Simulation summary

formula; symmetry; theory; magnitude of e²qQ/h at the Co site [MHz]; highest NQR transition frequency for Co [MHz]; EFG tensor eigenvalue Vzz for Sn [×10²¹ V/m²]; asymmetry parameter of the electric field gradient at Sn
Mg₂Co₃Sn; R3̄m; r²SCAN; 22.0; 4.69; -17.0; 0.00